Computed values

MgInSnBi, thin (110)-oriented layer, roughly 7 angstroms thick, using the ordered phase's crystallographic axes, outermost indium atoms replaced by cadmium
functional: r²SCAN
average DOS within approximately ±0.2 eV of the Fermi level: 0.497 states/eV per atom

body-centered cubic gold, (311)-oriented surface, d_slab = 12.2 Å
functional: PBEsol
average DOS within approximately ±0.2 eV of the Fermi level: 0.280 states/eV per atom

barium diazenide (C2/c)
functional: AM05
average DOS within approximately ±0.2 eV of the Fermi level: 0.471 states/eV per atom

Mn2CoGa (F-43m), (111) biaxial strain, ε∥ = +2.4%, ε⊥ = 0
functional: LAK
average DOS within approximately ±0.2 eV of the Fermi level: 0.739 states/eV per atom
mean Fermi speed: 3.092 10⁵ m/s
spin polarisation in the vicinity of the Fermi level: -48.72 %
largest atomic spin magnetic moment: 3.707 Bohr magnetons